Computed values

| crystal | space group | system | functional | result |
|---|---|---|---|---|
| Sr2FeSbO6 | I4/m | (001) surface, ending in Sr2O2 over FeSbO4 and, on the other side, ending in FeSbO4 over Sr2O2 | r²SCAN+U | mean specific surface energy 1.30 J/m2; energy of filled surface states above the top of the valence band 0.26 eV; lowest empty surface level below the bottom of the conduction band 1.17 eV; mean tensile surface stress τ (in-plane average) 1.8 N/m |
| rhombohedral Ho₂Zn₁₇ | R3̄m, no. 166 | (101̄1) slab, top layer 2 Zn, then Ho and, on the other side, top layer Zn, then 2 Zn | DFT-r2SCAN | mean specific surface energy 1.28 J/m2; mean tensile surface stress τ (in-plane average) 0.9 N/m |
| Rb4CaBr6 | R-3c | (10-11) surface, ending in Br over 2 Rb and, on the other side, ending in Rb over Br | r²SCAN+rVV10 | mean specific surface energy 0.28 J/m2; energy of filled surface states above the top of the valence band 0.31 eV; mean tensile surface stress τ (in-plane average) 0.0 N/m |
| cubic BRh₃Zr | Pm3̄m, no. 221 | (1 0 0) slab, top layer ZrRh, then Rh₂B and, on the other side, top layer Rh₂B, then ZrRh | DFT-r2SCAN | mean specific surface energy 2.24 J/m2; mean tensile surface stress τ (in-plane average) 2.7 N/m |
| cubic Ba₃Bi₄O₁₂ | Im3̄m, no. 229 | (1 0 0) slab, top layer 4 O, then 4 Bi and, on the other side, top layer Ba₃O₄, then 4 O | DFT-r2SCAN | mean specific surface energy 0.73 J/m2; mean tensile surface stress τ (in-plane average) 0.7 N/m |
| Na2CuCrF7 | Pnma | (001) surface, ending in 2 F over NaCr | r²SCAN+U | mean specific surface energy 0.57 J/m2; lowest empty surface level below the bottom of the conduction band 0.63 eV; mean tensile surface stress τ (in-plane average) 0.2 N/m |
| BiPdTe | P213 | (111) surface, ending in half a plane of Bi over Te and, on the other side, ending in half a plane of Bi over 3 Te | r²SCAN+rVV10 | mean specific surface energy 0.89 J/m2; mean tensile surface stress τ (in-plane average) 1.0 N/m |
| cubic Al₁₆Co₇Ti₆ | Fm3̄m, no. 225 | (1 1 0) slab, top layer 2 Al, then 2 Ti and, on the other side, top layer Ti₂Co₃Al₈, then 2 Al | DFT-r2SCAN | mean specific surface energy 2.03 J/m2; mean tensile surface stress τ (in-plane average) 1.9 N/m |
| hexagonal Ag₂Ga | P6̄2m, no. 189 | (112̄0) slab, top layer 2 Ga (out of 3 Ga), then Ag and, on the other side, top layer Ga (out of 3 Ga), then 2 Ag | DFT-r2SCAN | mean specific surface energy 0.94 J/m2; mean tensile surface stress τ (in-plane average) 1.7 N/m |
| Ir3Se8 | R-3 | (11-20) surface, ending in IrSe2 over Se and, on the other side, ending in Se over Se and Ir2Se2 | DFT-r2SCAN | mean specific surface energy 0.81 J/m2; mean tensile surface stress τ (in-plane average) 0.7 N/m |
| tetragonal AsCuIn₂S₂ | I4̄m2, no. 119 | (1 0 3) slab, top layer half a plane of In, then S and, on the other side, top layer half a plane of In, then Cu, In and S | DFT-r2SCAN | mean specific surface energy 0.60 J/m2; mean tensile surface stress τ (in-plane average) 0.9 N/m |
| epsilon-CW₂ | - | (101̄0) slab, top layer CW2, then CW2 | DFT-r2SCAN | mean specific surface energy 3.33 J/m2; mean tensile surface stress τ (in-plane average) 1.6 N/m |
| hexagonal Ir₃Th₇ | P6₃mc, no. 186 | (101̄1) slab, top layer Ir, then 3 Th and 2 Th and, on the other side, top layer Th, then Th₄Ir₂ | DFT-r2SCAN | mean specific surface energy 1.32 J/m2; mean tensile surface stress τ (in-plane average) 1.4 N/m |
| hexagonal Sc₅Sn₃ | P6₃/mcm, no. 193 | (0001) slab, top layer 2 Sc, then Sc₃Sn₃ and, on the other side, top layer Sc₃Sn₃, then 2 Sc | DFT-r2SCAN | mean specific surface energy 1.23 J/m2; mean tensile surface stress τ (in-plane average) 0.3 N/m |
| triclinic WO3 | P-1 | (010) surface, ending in 2 O over W2O3 and, on the other side, ending in 2 O over W2O4 | DFT-r2SCAN | mean specific surface energy 0.60 J/m2; lowest empty surface level below the bottom of the conduction band 0.33 eV; mean tensile surface stress τ (in-plane average) 2.2 N/m |
| monoclinic Ge₂LaPt₂ | P2₁/c, no. 14 | (1 0 1̄) slab, top layer Pt, then La (out of LaGe) and Ge and, on the other side, top layer Ge (out of LaGe), then 2 Pt, Pt, LaGe, Ge, Ge, LaGe, Pt, 2 Pt, Pt, LaGe and Ge | DFT-r2SCAN | mean specific surface energy 1.25 J/m2; mean tensile surface stress τ (in-plane average) 0.7 N/m |
| cubic CdNdNi₄ | F4̄3m, no. 216 | (3 1 1) slab, top layer half a plane of Ni, then Nd and, on the other side, top layer half a plane of Ni, then Cd | DFT-r2SCAN | mean specific surface energy 1.66 J/m2; mean tensile surface stress τ (in-plane average) 2.0 N/m |
| tetragonal Cu₂GeSiSr | I4mm, no. 107 | (1 0 3) slab, top layer Cu, then Si and, on the other side, top layer Cu, then Ge | DFT-r2SCAN | mean specific surface energy 0.93 J/m2; mean tensile surface stress τ (in-plane average) -0.3 N/m |
| orthorhombic InO₃Rh | Pnma, no. 62 | (0 1 0) slab, top layer InO, then O and, on the other side, top layer O, then Rh | DFT-r2SCAN | mean specific surface energy 1.75 J/m2; mean tensile surface stress τ (in-plane average) 0.6 N/m |
| triclinic La₅Mo₂O₁₂ | P1, no. 1 | (0 1 0) slab, top layer O (out of 4 O), then LaMo₂O₄ and, on the other side, top layer 3 O (out of 4 O), then 2 La | r²SCAN+U | mean specific surface energy 1.14 J/m2; mean tensile surface stress τ (in-plane average) 1.0 N/m |
| orthorhombic Co₃P₂Y | Pmmn, no. 59 | (0 1 0) slab, top layer half a plane of Co, then P and, on the other side, top layer half a plane of Co, then Co3P2Y | DFT-r2SCAN | mean specific surface energy 1.90 J/m2; mean tensile surface stress τ (in-plane average) 1.0 N/m |